Simulation summary

Zr7TiO4 (P3m1) by PBEsol+DMFT => linear specific heat coefficient γ 9.59 mJ/(mol K²)
orthorhombic Sr2Ag3Ge (Pmm2) by DFT-r2SCAN => E_above_hull 51 meV/atom, energy of cohesion 3.03 eV/atom, DOS at E_F 0.38 per eV per atom, bare electronic specific heat coefficient γ 5.34 mJ/(mol K²), density 6.10 g/cm^3
monoclinic Pd2Ag3Au6 (C2/m) by DFT-r2SCAN => E_above_hull 9 meV/atom, energy of cohesion 3.49 eV/atom, DOS at E_F 0.31 per eV per atom, bare electronic specific heat coefficient γ 7.9 mJ/(mol K²), density 15.33 g/cm^3, ΔH_f (incl. SOC) -0.098 eV/atom
monoclinic Ag2HgSnSeS3 (Cm) by r²SCAN+rVV10 => constant-volume heat capacity (Cv, 50 K) 85.6 J/(mol K), constant-volume heat capacity (Cv, 100 K) 133.6 J/(mol K), constant-volume heat capacity (Cv, 200 K) 175.2 J/(mol K), constant-volume heat capacity (Cv, 298 K) 187.2 J/(mol K), constant-volume heat capacity (Cv, 600 K) 196.0 J/(mol K), constant-volume heat capacity (Cv, 1000 K) 198.4 J/(mol K)
tetragonal Nb6FeNi (I4/mmm) by DFT-r2SCAN => E_above_hull 101 meV/atom, energy of cohesion 5.96 eV/atom, DOS at E_F 0.84 per eV per atom, bare electronic specific heat coefficient γ 15.92 mJ/(mol K²), density 8.53 g/cm^3
orthorhombic URe2 (Cmcm) by DFT-r2SCAN => E_above_hull 0.0 meV/atom, energy of cohesion 6.88 eV/atom, DOS at E_F 1.19 per eV per atom, bare electronic specific heat coefficient γ 8.40 mJ/(mol K²), density 18.57 g/cm^3, ΔH_f (incl. SOC) -0.077 eV/atom
MnPdAu2 (I-4m2) by DFT-r2SCAN => E_above_hull 0.0 meV/atom, energy of cohesion 3.89 eV/atom, DOS at E_F 0.27 per eV per atom, bare electronic specific heat coefficient γ 2.60 mJ/(mol K²), density 14.26 g/cm^3, ΔH_f (incl. SOC) -0.356 eV/atom
tetragonal ScNiIn5 (P4/mmm) by DFT-r2SCAN => E_above_hull 14 meV/atom, energy of cohesion 3.26 eV/atom, DOS at E_F 0.44 per eV per atom, bare electronic specific heat coefficient γ 7.21 mJ/(mol K²), density 7.58 g/cm^3
tetragonal Cr7Pb (I4/mmm) by PBEsol+DMFT => linear specific heat coefficient γ 36.816 mJ/(mol K²)
Sc7Si2Te2 (Imm2) by PBEsol, quasi-harmonic to first order, at constant pressure, with the electrons' part, if any => molar heat capacity C_p at 300 K using the PBEsol functional 267 J/(mol K)
orthorhombic La3Ir2Cu3 (Cmcm) by DFT-r2SCAN => E_above_hull 49 meV/atom, energy of cohesion 5.15 eV/atom, DOS at E_F 0.57 per eV per atom, bare electronic specific heat coefficient γ 10.72 mJ/(mol K²), density 9.20 g/cm^3, ΔH_f (incl. SOC) -0.427 eV/atom
tetragonal CoMnTeO6 (P42nm) by r²SCAN+U => S_vib(50 K) 4.5 J/(mol K), S_vib(100 K) 24.3 J/(mol K), S_vib(200 K) 83.7 J/(mol K), S_vib(298 K) 141.3 J/(mol K), S_vib(600 K) 271.8 J/(mol K), S_vib(1000 K) 380.7 J/(mol K)
Ti2WGe2Si4 (C222) by PBEsol+DMFT => linear specific heat coefficient γ 6.237 mJ/(mol K²)
tetragonal TiTa2Au (P4mm) by DFT-r2SCAN => E_above_hull 100 meV/atom, energy of cohesion 6.15 eV/atom, DOS at E_F 0.91 per eV per atom, bare electronic specific heat coefficient γ 8.56 mJ/(mol K²), density 14.47 g/cm^3, ΔH_f (incl. SOC) -0.167 eV/atom
YPdAl3 (P21/m) by DFT-r2SCAN => E_above_hull 56 meV/atom, energy of cohesion 4.50 eV/atom, DOS at E_F 0.37 per eV per atom, bare electronic specific heat coefficient γ 4.30 mJ/(mol K²), density 4.91 g/cm^3
VTaCSe2 (P3m1), +0.75% biaxial strain in the (11-20) plane by PBEsol+DMFT => linear specific heat coefficient γ 2.880 mJ/(mol K²)
Ag4Zn8Al (Pmm2) by DFT-r2SCAN => E_above_hull 54 meV/atom, energy of cohesion 2.06 eV/atom, DOS at E_F 0.23 per eV per atom, bare electronic specific heat coefficient γ 7.2 mJ/(mol K²), density 7.96 g/cm^3
hexagonal Zr6NbBi2 (P-62m) by DFT-r2SCAN => E_above_hull 24 meV/atom, energy of cohesion 5.28 eV/atom, DOS at E_F 0.77 per eV per atom, bare electronic specific heat coefficient γ 16.47 mJ/(mol K²), density 8.41 g/cm^3, ΔH_f (incl. SOC) -0.243 eV/atom
tetragonal La5SbTe4 (I4/mmm) by r²SCAN+rVV10 => E_above_hull 6 meV/atom, energy of cohesion 5.19 eV/atom, DOS at E_F 0.62 per eV per atom, bare electronic specific heat coefficient γ 14.5 mJ/(mol K²), density 6.49 g/cm^3, ΔH_f (incl. SOC) -1.789 eV/atom
Hf6PtBi2 (P-62m) by DFT-r2SCAN => E_above_hull 0.0 meV/atom, energy of cohesion 5.83 eV/atom, DOS at E_F 0.50 per eV per atom, bare electronic specific heat coefficient γ 10.62 mJ/(mol K²), density 14.15 g/cm^3, ΔH_f (incl. SOC) -0.431 eV/atom
tetragonal NbPd2Pt (I4/mmm) by DFT-r2SCAN => E_above_hull 18 meV/atom, energy of cohesion 5.62 eV/atom, DOS at E_F 0.49 per eV per atom, bare electronic specific heat coefficient γ 4.64 mJ/(mol K²), density 13.49 g/cm^3, ΔH_f (incl. SOC) -0.534 eV/atom
Nb3CuC (Cmcm) by DFT-r2SCAN => energy of cohesion 6.46 eV/atom, DOS at E_F 0.81 per eV per atom, bare electronic specific heat coefficient γ 9.55 mJ/(mol K²), density 8.12 g/cm^3
amorphous SiSrON (38 at.% Si, 2.9 at.% Sr, 19.5 at.% O and 39.6 at.% N) by r²SCAN+rVV10 (remark: a learned potential made the glass) => vibrational entropy (300 K) 1.41 k_B per atom, phonon zero-point energy 106 meV/atom
LaNiSiN (P4/nmm), (100) surface, 5.7 Å film by PBEsol+DMFT => linear specific heat coefficient γ 3.380 mJ/(mol K²)